Computed values

SevenNet-l3i5 (machine-learned potential) predicts that Hg4Mg2Se5S in Cm, #8 ((100) in-plane biaxial strain of +0.75%) has an E_strain of 0.600 meV per atom and an average in-plane normal stress (+ tensile, − compressive) of 0.441 GPa. PET-OMAD-S+D3(BJ) (machine-learned potential) predicts that Be2SSe in P-4m2, #115 ((100) in-plane biaxial strain of +1%) has an E_strain of 1.821 meV per atom and an average in-plane normal stress (+ tensile, − compressive) of 1.929 GPa. rVV10 gives CdTeMoO6 in P-42_1m, #113 (+3% [110] uniaxial strain) an E_strain of 4.124 meV per atom and a uniaxial stress (tension positive) of 2.986 GPa. DFT-PBEsol gives tetragonal germania (under +1.5% shear between [001] and [100]) an E_strain of 0.934 meV per atom and a shear stress of 2.112 GPa. DFT-PBEsol gives InScY6N8 in C2/m, #12 ((001) in-plane biaxial strain of +2%) an E_strain of 12.05 meV per atom and an average in-plane normal stress (+ tensile, − compressive) of 6.963 GPa. PET-MAD-S 1.6 (machine-learned potential) predicts that tetragonal SiS2 in I-42d (+2.4% shear strain between [110] and [001]) has an E_strain of 1.442 meV per atom and a shear stress of 0.853 GPa. PET-OMat-S (machine-learned potential) predicts that CuSc2C2 in C2/m, #12 (-3% [001] uniaxial strain) (remark: doubtful: it relaxed to a cell whose proportions differ from the given one's by over 8%) has an E_strain of 3.484 meV per atom and a uniaxial stress (tension positive) of -2.880 GPa. GFN1-xTB (tight binding) gives Sn2Si3Ge3 in Pm, #6 (+2% [001] uniaxial strain) an E_strain of 2.621 meV per atom and a uniaxial stress (tension positive) of 1.626 GPa. PET-OMat-S (machine-learned potential) predicts that VTiZrN3 in P3m1, #156 (-4.5% biaxial strain parallel to (11-20), zero out-of-plane strain) has an E_strain of 85.24 meV per atom and an average in-plane normal stress (+ tensile, − compressive) of -33.56 GPa. DFT-PBEsol predicts that Cd3Hg2Se4Te in Imm2, #44 (+2% biaxial strain parallel to (100), zero out-of-plane strain) has an E_strain of 7.307 meV per atom and an average in-plane normal stress (+ tensile, − compressive) of 2.032 GPa. DFT-PBEsol gives 15R-zinc sulphide (under uniaxial strain of -4.5% in the [1-100] direction, other dimensions fixed) an E_strain of 16.08 meV per atom and a uniaxial stress (tension positive) of -6.067 GPa. SevenNet-0 (machine-learned potential) gives Mg5S4Te in I-4m2 (+0.75% biaxial strain in the (001) plane) an E_strain of 0.445 meV per atom and an average in-plane normal stress (+ tensile, − compressive) of 0.374 GPa. MACE-MPA-0 (machine-learned potential) gives Pb2ZnBa in I4/mmm, #139 (+1.5% [110] uniaxial strain) an E_strain of 0.649 meV per atom and a uniaxial stress (tension positive) of 0.438 GPa. r2SCAN+SOC gives NbLu2LiO6 in P2_1/c, #14 ((010) in-plane biaxial strain of -1.6%) an E_strain of 3.151 meV per atom and an average in-plane normal stress (+ tensile, − compressive) of -2.778 GPa. PET-OMAD-S (machine-learned potential) predicts that B3 magnesium telluride ((111) in-plane biaxial strain of -3%) has an E_strain of 10.80 meV per atom and an average in-plane normal stress (+ tensile, − compressive) of -1.851 GPa. PET-OMAD-S (machine-learned potential) gives AlP (aluminum phosphide) in P4_2/mnm, #136 (-1.5% [001] uniaxial strain) an E_strain of 1.777 meV per atom and a uniaxial stress (tension positive) of -1.709 GPa. DFT-HSE06 predicts that CrB-type YGe (under uniaxial strain of -3.6% in the [100] direction, other dimensions fixed) (remark: doubtful) has an E_strain of 15.15 meV per atom. PET-OMat-S (machine-learned potential) predicts that Cu3SrBa2As3 in R32, #155 (+1% [11-20] uniaxial strain) has an E_strain of 0.788 meV per atom and a uniaxial stress (tension positive) of 0.991 GPa. PET-OMat-S (machine-learned potential) predicts that Sr2AlNbO6 in Fm-3m (-3% biaxial strain in the (001) plane) has an E_strain of 23.52 meV per atom and an average in-plane normal stress (+ tensile, − compressive) of -10.84 GPa. HSE06+D3(BJ) predicts that Sn2SSeTe2 in P3m1 (+2% biaxial strain in the (0001) plane) has an E_strain of 6.558 meV per atom and an average in-plane normal stress (+ tensile, − compressive) of 1.966 GPa. GFN1-xTB (tight binding) predicts that InAl5P2As4 in P3m1, #156 (+1% [1-100] uniaxial strain) has an E_strain of 0.493 meV per atom and a uniaxial stress (tension positive) of 0.724 GPa. MEAM (force field) predicts that Ti in R-3m (-1.6% uniaxial strain along [1-100]) has an E_strain of 1.791 meV per atom and a uniaxial stress (tension positive) of -2.041 GPa. DFT-r2SCAN predicts that rock-salt MgSe in Fm-3m (+3.6% uniaxial strain along [001]) has an E_strain of 7.717 meV per atom and a uniaxial stress (tension positive) of 3.161 GPa. PET-MAD-S 1.6 (machine-learned potential) predicts that Ni5Si in P-62m, #189 (under uniaxial strain of +2.25% in the [11-20] direction, other dimensions fixed) has an E_strain of 5.157 meV per atom and a uniaxial stress (tension positive) of 6.873 GPa. GFN1-xTB (tight binding) gives Ir8Ge in I4/mmm, #139 ((110) in-plane biaxial strain of +2%) an E_strain of 6.462 meV per atom and an average in-plane normal stress (+ tensile, − compressive) of 3.535 GPa. DFT-PBEsol gives InGa2Al2As5 in I-4m2 (+1.5% uniaxial strain along [110]) an E_strain of 1.158 meV per atom and a uniaxial stress (tension positive) of 1.058 GPa. DFT-r2SCAN gives TlKI2 in R3m, #160 (under uniaxial strain of +4.5% in the [11-20] direction, other dimensions fixed) an E_strain of 4.796 meV per atom and a uniaxial stress (tension positive) of 0.742 GPa. r2SCAN+rVV10 gives alpha-germanium selenide ((001) in-plane biaxial strain of -3%) an E_strain of 7.701 meV per atom and an average in-plane normal stress (+ tensile, − compressive) of -1.846 GPa. MACE-MPA-0 (machine-learned potential) predicts that RuAl2 in Fddd (-1% biaxial strain in the (100) plane) has an E_strain of 3.375 meV per atom and an average in-plane normal stress (+ tensile, − compressive) of -3.985 GPa. PET-OMAD-S (machine-learned potential) gives W5Ta in P4/mmm (-1% biaxial strain in the (001) plane) an E_strain of 4.176 meV per atom and an average in-plane normal stress (+ tensile, − compressive) of -4.249 GPa. PET-OMat-S+D3(BJ) (machine-learned potential) predicts that 4H-SnS2 in P63mc (-3.6% uniaxial strain along [11-20]) has an E_strain of 11.72 meV per atom and a uniaxial stress (tension positive) of -4.657 GPa. PET-MAD-S 1.6+D3(BJ) (machine-learned potential) predicts that PtSnS2Se2 in C2/m, #12 (+0.8% [001] uniaxial strain) has an E_strain of 0.506 meV per atom and a uniaxial stress (tension positive) of 0.905 GPa.